Ba2Sc2Bi2S in I4/mmm, #139 by r²SCAN+rVV10 -> reflectance at 450 nm 36 %, reflectance at 550 nm 35 %, reflectance at 633 nm 36 %, reflectance at 650 nm 36 %
YCuMgS3 in Pnma, #62 by r2SCAN -> net spin moment 0.00 μB per atom
Rb4Ge(P2S6)2 in C2/c, #15 by r²SCANh -> calculated energy band gap 3.25 eV; vs experiment: Rb4Ge(P2S6)2 (monoclinic): band gap 3.0 eV
CaCo2Ga3 in Cmcm, #63 by r2SCAN -> max. atomic-sphere spin moment ms 1.46 μ_B
Li2SnSe3 in Cc, Se vacancy, site 4a at 0.12 0.1 0.37 by DD-RSH-CAM (remark: further charges may be stable) -> (+2/+1) level relative to the valence band maximum 0.73 eV, (+2/+1) level's depth below the conduction band minimum 2.15 eV, (+1/0) level relative to the valence band maximum 0.98 eV, (+1/0) level's depth below the conduction band minimum 1.90 eV
Ta2CAs in P63/mmc, #194 by r2SCAN -> absorption cross section per unit volume of a small sphere in water from 400 to 700 nm 14 μm²/μm³, absorption cross section per unit volume of a small sphere in water from 700 to 1350 nm 4.8 μm²/μm³
Ni3RhZn4 in Pmmm by r2SCAN -> ΔEf -0.31 eV per atom
MgMn2B4 in Immm, #71, double counting: fixed, bands: r2scan, kelvin: 600 by r²SCAN+DMFT at 600 K with a fixed double counting -> magnetic-ion contribution to the states at the poorer edge of the DMFT gap (0 if there is no gap or a wide band sets it) 0.00 %